Calculations on tetragonal PrPd2Au4 [I4/mmm] with DFT-r2SCAN yield a resistivity–MFP product of 16.5 10⁻¹⁶ Ω m², a resistivity times electron mean free path along the axis where the product is smallest of 13.9 10⁻¹⁶ Ω m², a (ρλ)_max (worst axis) of 25.8 10⁻¹⁶ Ω m² and a current spin polarization (I_maj − I_min)/(I_maj + I_min) of 0.00 %.